Simulation summary

Y2ZnO4 (space group C2/m) by r²SCAN -> highest lattice vibrational frequency 753 cm⁻¹, maximum longitudinal phonon frequency at the Gamma point 753 cm⁻¹, average phonon frequency 314 cm⁻¹, Θ_D from the first moment of the phonon DOS 603 K, largest frequency gap in the phonon band structure 10 cm⁻¹, zero-point vibrational energy 58.4 meV atom⁻¹
NaScS2 (space group R-3m) by r²SCAN -> highest lattice vibrational frequency 386 cm⁻¹, maximum longitudinal phonon frequency at the Gamma point 386 cm⁻¹, average phonon frequency 210 cm⁻¹, Θ_D from the first moment of the phonon DOS 403 K, largest frequency gap in the phonon band structure 0 cm⁻¹, zero-point vibrational energy 39.0 meV atom⁻¹